Calculated properties

| Formula | Space group | Theory | Result |
|---|---|---|---|
| Cs3TlMo2O8 | P-3m1 | DFT-r2SCAN | energy above hull (E_hull) 3 meV atom⁻¹; cohesive energy per atom 4.86 eV/atom; ρ 4.91 g cm⁻³; formation energy per atom including spin-orbit coupling -2.121 eV/atom |
| NaAc(SO4)2 | P-1 | DFT-r2SCAN | energy above hull (E_hull) 0.0 meV atom⁻¹; cohesive energy per atom 5.05 eV/atom; ρ 4.61 g cm⁻³; formation energy per atom including spin-orbit coupling -2.283 eV/atom |
| LiTl2VCl6 | C2/m | r2SCAN+U+rVV10 | energy above hull (E_hull) 0.0 meV atom⁻¹; ρ 4.71 g cm⁻³; formation energy per atom including spin-orbit coupling -1.470 eV/atom |
| BS2F3 | C2/c | r2SCAN+rVV10 | energy above hull (E_hull) 57 meV atom⁻¹; cohesive energy per atom 4.47 eV/atom; ρ 2.01 g cm⁻³ |